tin(II) monofluorophosphate (SnPO3F) (P1, No. 1)
functional: DFT (PBEsol)
e33,max: 0.98 C/m2
dh: 43.7 pC/N
largest squared coupling factor of the longitudinal thickness mode: 36.5 %
max. clamped-film piezoelectric constant e31,f: 0.39 C/m2
maximum piezoelectric energy-harvesting FOM (e31,f)²/(ε_0ε_r): 1.9 GPa

KTa3O5F6 (P-6)
functional: r2SCAN meta-GGA
e33,max: 2.15 C/m2
largest d33 over all crystal orientations: 102.5 pC/N
largest g33 over all crystal orientations: 153.2 mV m/N
maximum shear piezoelectric coefficient: 205.1 pC/N
dh: 0.0 pC/N
largest squared coupling factor of the longitudinal thickness mode: 10.3 %

lithium calcium germanate (Li2CaGeO4) (I-42m, No. 121)
functional: DFT (PBEsol)
e33,max: 1.14 C/m2
largest d33 over all crystal orientations: 13.5 pC/N
largest g33 over all crystal orientations: 115.5 mV m/N
maximum shear piezoelectric coefficient: 48.4 pC/N
dh: 0.0 pC/N
largest squared coupling factor of the longitudinal thickness mode: 8.4 %